Simulation summary

ZnHg$_4$S$_4$Se (P1, triclinic) by r2SCAN meta-GGA (remark: doubtful: two programs disagree under PBEsol) => cell volume V 252.9 Å³, number of formula units Z 1, volume per atom 25.29 Å³
CsHIF$_7$ (P-1, triclinic) by r2SCAN meta-GGA => cell volume V (Z = 2) 331.7 Å³, volume per atom 16.59 Å³
Ba$_2$AlGeP (P2$_1$/m, monoclinic) by SG4 => cell volume V (10 atoms) 313.7 Å³
V$_{12}$CrSi$_3$ (Pmmm, orthorhombic) by r2SCAN meta-GGA => cell volume V (16 atoms) 205.0 Å³